r2SCAN+rVV10 with HSE06 band edges run on Ca₅Sn₂As₆ (#55), C-on-As substitution, 4g site at (0.13, 0.8, 0), under growth conditions most favorable to the defect finished: energy of defect formation with the Fermi level at the gap centre = 2.71 eV